Crystal & Symmetry & Method & Result \\
\hline
LiCd2GaS4 & I-42m, No. 121 & GGA-PBEsol & unit cell volume (Z = 2) 355.3 Å³ \\
GdMgPt & P-62m, No. 189 & r²SCAN & unit cell volume 194.3 Å³; number of atoms in the cell 9 \\